DFT (r2SCAN) predicts that the (101) surface of RhGe (space group Pnma) has a surface formation energy of 1.56 J/m^2.
DFT (r2SCAN) predicts that TaNb2O6 (011) (space group #14) has a surface formation energy of 1.41 J/m^2.
DFT (r2SCAN) gives GaTa3O9 (110) (space group #26) a surface formation energy of 0.94 J/m^2.
DFT (r2SCAN) gives Hf6Zn6N (311) (space group #227) a surface formation energy of 1.96 J/m^2.
r2SCAN+rVV10 predicts that Bi4CoRh3Te4 (10-11) (space group #146) (NM calculation) has a surface formation energy of 0.96 J/m^2.
r2SCAN+rVV10 gives Ag2SnTe2S (110) (space group #36) (top layer SnTeS, then Ag) a surface formation energy of 0.39 J/m^2.
DFT (r2SCAN) predicts that scheelite-type calcium selenate (114) has a surface formation energy of 0.63 J/m^2.
r2SCAN+rVV10 gives the (31-2) surface of BiSe2 (space group C2/m) a surface formation energy of 0.45 J/m^2.
r2SCAN+rVV10 predicts that SrGe2P2 (001) (space group #105) has a surface formation energy of 0.89 J/m^2.
DFT (r2SCAN) gives PdRuO4 (010) (space group #65) a surface formation energy of 0.90 J/m^2.
DFT (r2SCAN) gives Zr3Pt4 (14-50) (space group #148) (top layer Pt, then Zr) a surface formation energy of 1.59 J/m^2.
DFT (r2SCAN) predicts that Te2SeO7 (010) (space group #31) has a surface formation energy of 0.22 J/m^2.